First-principles data

Within PBE, hcp Re is found to have a unit cell volume of 29.66 Å³, a number of atoms in the cell of 2 and a volume per atom of 14.83 Å³.

ZrTi2O6 (P1) was studied in r²SCAN+rVV10, where its unit cell volume equals 388.1 Å³ and its number of formula units Z equals 4.

Within LDA, GeTa₃C₃Sn (Amm2, no. 38) is found to have a unit cell volume (16 atoms) of 258.2 Å³.

CeOsSi (P4/nmm, no. 129) was studied in r2SCAN, where its unit cell volume (6 atoms) equals 122.6 Å³ and its volume per atom equals 20.44 Å³.

Pa₂Re₃Al₉ (Cmcm, no. 63) was studied in r2SCAN, where its unit cell volume equals 949.2 Å³ and its number of atoms in the cell equals 56.

Within r2SCAN, CaMg2Sb2 (P-3m1) is found to have a unit cell volume of 142.7 Å³ and a number of formula units Z of 1.

tetragonal CaTiO₃ (I4/mcm, no. 140) was studied in rigid-ion Morse (force field), where its unit cell volume equals 225.6 Å³ and its number of atoms in the cell equals 20.

Within HSE06, ScMnFe₂Co₂ (Imm2, no. 44) (remark: doubtful: it relaxed to a cell whose proportions differ from the given one's by over 8%) is found to have a unit cell volume (12 atoms) of 172.3 Å³.

Within r²SCAN+rVV10, FeHfNS₂ (C2/m, no. 12) is found to have a unit cell volume (Z = 12) of 1002 Å³.

Gd₂IrO₆ (P2₁2₁2₁, no. 19) was studied in r2SCAN, where its unit cell volume (Z = 4) equals 482.4 Å³.

chiolite (Na₅Al₃F₁₄) was studied in B3LYP, where its unit cell volume (44 atoms) equals 525.4 Å³.

Within r2SCAN, Na₃MnRh₂S₆ (C2/m, no. 12) is found to have a unit cell volume of 429.8 Å³ and a number of atoms in the cell of 24.

Within PET-MAD-S 1.6 (machine-learned potential), Hf₃Nb₃Al₂C₄ (P-3m1, no. 164) is found to have a unit cell volume of 171.3 Å³ and a number of atoms in the cell of 12.

Cd₂Zn₂Sn₃GeO₁₂ (R3, no. 146) was studied in PBE, where its unit cell volume (hexagonal axes) equals 751.1 Å³, its number of formula units Z equals 3 and its volume per atom equals 12.52 Å³.

Within r2SCAN, Y₂Rh (Fm-3m, no. 225) is found to have a unit cell volume (12 atoms) of 313.4 Å³ and a volume per atom of 26.12 Å³.

Within HSE06+D3(BJ), In3N2 (R-3m) is found to have a unit cell volume (hexagonal axes) of 218.8 Å³ and a number of atoms in the cell of 15.